DFT results

- BaScF5 (space group C2/c): DFT-r2SCAN density of states effective mass for electrons 14 mₑ, conduction band effective density of states Nc at 300 K 1.4e+21 cm⁻³, ΔE to next CB 0.00 eV, hole mass 17 mₑ, hole DOS effective mass 22 mₑ, 300 K effective density of valence-band states NV 2.5e+21 cm⁻³
- C17H15BrN2O2 (space group P-1, #2): r2SCAN+rVV10 density of states effective mass for electrons 13 mₑ, conduction band effective density of states Nc at 300 K 1.2e+21 cm⁻³, ΔE to next CB 0.05 eV, hole mass 18 mₑ, hole DOS effective mass 9.3 mₑ, 300 K effective density of valence-band states NV 7.1e+20 cm⁻³
- K2N2Se (space group C2/c, #15): r2SCAN+rVV10 density of states effective mass for electrons 2.0 mₑ, conduction band effective density of states Nc at 300 K 7.2e+19 cm⁻³, ΔE to next CB 0.00 eV, hole mass 2.9 mₑ, hole DOS effective mass 9.3 mₑ, 300 K effective density of valence-band states NV 7.1e+20 cm⁻³
- AlSbO3 (space group R-3): r2SCAN+rVV10 density of states effective mass for electrons 4.2 mₑ, conduction band effective density of states Nc at 300 K 2.2e+20 cm⁻³, ΔE to next CB 1.01 eV, hole mass 0.69 mₑ, hole DOS effective mass 0.66 mₑ, 300 K effective density of valence-band states NV 1.4e+19 cm⁻³
- Co2K6O7 (space group P21/c, #14): r2SCAN+U density of states effective mass for electrons 18 mₑ, conduction band effective density of states Nc at 300 K 1.9e+21 cm⁻³, ΔE to next CB (same spin) 0.00 eV, hole mass 20 mₑ, hole DOS effective mass 12 mₑ, 300 K effective density of valence-band states NV 1e+21 cm⁻³
- Cl4CuRb (space group P21/c, #14): r2SCAN+rVV10 density of states effective mass for electrons 9.2 mₑ, conduction band effective density of states Nc at 300 K 7e+20 cm⁻³, ΔE to next CB 0.00 eV, hole mass 7.6 mₑ, hole DOS effective mass 7.1 mₑ, 300 K effective density of valence-band states NV 4.8e+20 cm⁻³
- BiIn2O8Ta (space group Cmmm, #65): DFT-r2SCAN density of states effective mass for electrons 0.33 mₑ, conduction band effective density of states Nc at 300 K 4.7e+18 cm⁻³, ΔE to next CB 3.16 eV, hole mass 2.0 mₑ, hole DOS effective mass 1.9 mₑ, 300 K effective density of valence-band states NV 6.8e+19 cm⁻³
- Cm2(CN2)3 (space group C2/m, #12): DFT-r2SCAN density of states effective mass for electrons 2.5 mₑ, conduction band effective density of states Nc at 300 K 1e+20 cm⁻³, ΔE to next CB (same spin) 0.35 eV, hole mass 2.5 mₑ, hole DOS effective mass 4.0 mₑ, 300 K effective density of valence-band states NV 2e+20 cm⁻³
- Mn2GeO4 (space group Pbam): r2SCAN+U density of states effective mass for electrons 0.32 mₑ, conduction band effective density of states Nc at 300 K 4.6e+18 cm⁻³, ΔE to next CB (same spin) 1.53 eV, hole mass 2.2 mₑ, hole DOS effective mass 5.4 mₑ, 300 K effective density of valence-band states NV 3.1e+20 cm⁻³
- BCu3O5 (space group P21/c, #14): DFT-r2SCAN density of states effective mass for electrons 3.2 mₑ, conduction band effective density of states Nc at 300 K 1.4e+20 cm⁻³, ΔE to next CB (same spin) 0.14 eV, hole mass 2.3 mₑ, hole DOS effective mass 3.3 mₑ, 300 K effective density of valence-band states NV 1.5e+20 cm⁻³
- C7H7NO5 (space group P21/c, #14): r2SCAN+rVV10 density of states effective mass for electrons 4.2 mₑ, conduction band effective density of states Nc at 300 K 2.2e+20 cm⁻³, ΔE to next CB 0.00 eV, hole mass 16 mₑ, hole DOS effective mass 9.4 mₑ, 300 K effective density of valence-band states NV 7.2e+20 cm⁻³
- HO8Rb3Te2 (space group C2/m, #12): DFT-r2SCAN density of states effective mass for electrons 0.61 mₑ, conduction band effective density of states Nc at 300 K 1.2e+19 cm⁻³, ΔE to next CB 1.04 eV, hole mass 13 mₑ, hole DOS effective mass 11 mₑ, 300 K effective density of valence-band states NV 8.8e+20 cm⁻³
- Ra2ScPaO6 (space group Fm-3m): DFT-r2SCAN density of states effective mass for electrons 33 mₑ, conduction band effective density of states Nc at 300 K 4.8e+21 cm⁻³, ΔE to next CB 0.43 eV, hole mass 1.5 mₑ, hole DOS effective mass 11 mₑ, 300 K effective density of valence-band states NV 9.5e+20 cm⁻³
- K2PbUTe4 (space group P2/m): r2SCAN+rVV10 density of states effective mass for electrons 6.1 mₑ, conduction band effective density of states Nc at 300 K 3.8e+20 cm⁻³, ΔE to next CB (same spin) 0.22 eV, hole mass 1.3 mₑ, hole DOS effective mass 3.4 mₑ, 300 K effective density of valence-band states NV 1.6e+20 cm⁻³
- BaFeN3 (space group Pmc21, #26): DFT-r2SCAN density of states effective mass for electrons 2.7 mₑ, conduction band effective density of states Nc at 300 K 1.1e+20 cm⁻³, ΔE to next CB (same spin) 0.13 eV, hole mass 2.1 mₑ, hole DOS effective mass 4.8 mₑ, 300 K effective density of valence-band states NV 2.6e+20 cm⁻³
- CuH4MgNa (space group P21/m, #11): DFT-r2SCAN density of states effective mass for electrons 1.5 mₑ, conduction band effective density of states Nc at 300 K 4.8e+19 cm⁻³, ΔE to next CB 0.00 eV, hole mass 1.2 mₑ, hole DOS effective mass 3.5 mₑ, 300 K effective density of valence-band states NV 1.6e+20 cm⁻³
- chromic fluoride (space group Fd-3m, #227): r2SCAN+U density of states effective mass for electrons 12 mₑ, conduction band effective density of states Nc at 300 K 1e+21 cm⁻³, ΔE to next CB (same spin) 0.00 eV, hole mass 34 mₑ, hole DOS effective mass 14 mₑ, 300 K effective density of valence-band states NV 1.3e+21 cm⁻³
- AlIrO6Sc (space group P-31c, #163): DFT-r2SCAN density of states effective mass for electrons 7.3 mₑ, conduction band effective density of states Nc at 300 K 5e+20 cm⁻³, ΔE to next CB (same spin) 0.00 eV, hole mass 10 mₑ, hole DOS effective mass 13 mₑ, 300 K effective density of valence-band states NV 1.1e+21 cm⁻³
- B2EuS4 (space group P21/c, #14): DFT-r2SCAN density of states effective mass for electrons 0.97 mₑ, conduction band effective density of states Nc at 300 K 2.4e+19 cm⁻³, ΔE to next CB (same spin) 0.00 eV, exchange splitting between the conduction band minima of the two spin channels 0.14 eV, hole DOS effective mass 34 mₑ, 300 K effective density of valence-band states NV 4.9e+21 cm⁻³
- FrRbBr2 (space group R-3m): r2SCAN+rVV10 density of states effective mass for electrons 0.36 mₑ, conduction band effective density of states Nc at 300 K 5.4e+18 cm⁻³, ΔE to next CB 2.07 eV, hole mass 4.0 mₑ, hole DOS effective mass 9.6 mₑ, 300 K effective density of valence-band states NV 7.4e+20 cm⁻³
- C5H6Br2S5 (space group P-1, #2): r2SCAN+rVV10 density of states effective mass for electrons 4.5 mₑ, conduction band effective density of states Nc at 300 K 2.4e+20 cm⁻³, ΔE to next CB 0.01 eV, hole mass 3.3 mₑ, hole DOS effective mass 6.1 mₑ, 300 K effective density of valence-band states NV 3.8e+20 cm⁻³
- Br5CaMnTl (space group C2/c, #15): r2SCAN+U+rVV10 density of states effective mass for electrons 2.5 mₑ, conduction band effective density of states Nc at 300 K 1e+20 cm⁻³, ΔE to next CB (same spin) 0.14 eV, hole mass 5.0 mₑ, hole DOS effective mass 6.3 mₑ, 300 K effective density of valence-band states NV 4e+20 cm⁻³
- KLi2NpBr6 (space group R3): r2SCAN+rVV10 density of states effective mass for electrons 24 mₑ, conduction band effective density of states Nc at 300 K 3e+21 cm⁻³, ΔE to next CB (same spin) 0.07 eV, exchange splitting between the conduction band minima of the two spin channels 0.79 eV, hole DOS effective mass 22 mₑ, 300 K effective density of valence-band states NV 2.6e+21 cm⁻³
- La2NaO6Sb (space group R-3, #148): DFT-r2SCAN density of states effective mass for electrons 0.94 mₑ, conduction band effective density of states Nc at 300 K 2.3e+19 cm⁻³, ΔE to next CB 0.22 eV, hole mass 1.9 mₑ, hole DOS effective mass 3.9 mₑ, 300 K effective density of valence-band states NV 2e+20 cm⁻³
- Br8Ca2MgPb (space group P2/m, #10): r2SCAN+rVV10 density of states effective mass for electrons 2.1 mₑ, conduction band effective density of states Nc at 300 K 7.8e+19 cm⁻³, ΔE to next CB 0.34 eV, hole mass 0.88 mₑ, hole DOS effective mass 1.1 mₑ, 300 K effective density of valence-band states NV 2.7e+19 cm⁻³
- ErHO (space group F-43m): DFT-r2SCAN density of states effective mass for electrons 2.3 mₑ, conduction band effective density of states Nc at 300 K 8.7e+19 cm⁻³, ΔE to next CB 2.95 eV, hole mass 1.5 mₑ, hole DOS effective mass 7.3 mₑ, 300 K effective density of valence-band states NV 4.9e+20 cm⁻³
- AgHfO6Te (space group C2/c, #15): DFT-r2SCAN density of states effective mass for electrons 3.8 mₑ, conduction band effective density of states Nc at 300 K 1.8e+20 cm⁻³, ΔE to next CB (same spin) 0.04 eV, hole mass 2.8 mₑ, hole DOS effective mass 4.0 mₑ, 300 K effective density of valence-band states NV 2e+20 cm⁻³
- Cl5YZn (space group C2/c, #15): r2SCAN+rVV10 density of states effective mass for electrons 1.3 mₑ, conduction band effective density of states Nc at 300 K 3.5e+19 cm⁻³, ΔE to next CB 0.45 eV, hole mass 4.3 mₑ, hole DOS effective mass 7.3 mₑ, 300 K effective density of valence-band states NV 4.9e+20 cm⁻³
- BaFe4O7Tm (space group P21, #4): r2SCAN+U density of states effective mass for electrons 13 mₑ, conduction band effective density of states Nc at 300 K 1.2e+21 cm⁻³, ΔE to next CB (same spin) 0.00 eV, exchange splitting between the conduction band minima of the two spin channels 0.16 eV, hole mass 33 mₑ, hole DOS effective mass 14 mₑ
- Cd2K2Se2Te (space group C2/m, #12): r2SCAN+rVV10 density of states effective mass for electrons 0.23 mₑ, conduction band effective density of states Nc at 300 K 2.7e+18 cm⁻³, ΔE to next CB 1.61 eV, hole mass 0.82 mₑ, hole DOS effective mass 2.4 mₑ, 300 K effective density of valence-band states NV 9.3e+19 cm⁻³
- C10H20I8S4 (space group P-1, #2): r2SCAN+rVV10 density of states effective mass for electrons 9.4 mₑ, conduction band effective density of states Nc at 300 K 7.2e+20 cm⁻³, ΔE to next CB 0.00 eV, hole mass 2.4 mₑ, hole DOS effective mass 3.4 mₑ, 300 K effective density of valence-band states NV 1.6e+20 cm⁻³
- GdO8ScV2 (space group I-4m2, #119): DFT-r2SCAN density of states effective mass for electrons 0.83 mₑ, conduction band effective density of states Nc at 300 K 1.9e+19 cm⁻³, ΔE to next CB (same spin) 0.66 eV, exchange splitting between the conduction band minima of the two spin channels 0.04 eV, hole mass 4.7 mₑ, hole DOS effective mass 5.9 mₑ